Calculations on YFe4Sn6 in I-42m, #121 with MACE-MPA-0 (machine-learned potential) yield a conventional cell volume (Z = 2) of 438.5 Å³.

With PET-OMAD-S (machine-learned potential), we obtain for SrPdTe in I4_1md, #109 a conventional cell volume of 317.7 Å³ and a number of atoms in the cell of 12.

With PBEsol, we obtain for Cr3MoO12 in Pmm2 a conventional cell volume of 219.5 Å³, a number of atoms in the cell of 16 and a volume per atom of 13.72 Å³.

Calculations on GaBP2 in P-6m2, #187 with LDA yield a conventional cell volume (4 atoms) of 77.57 Å³.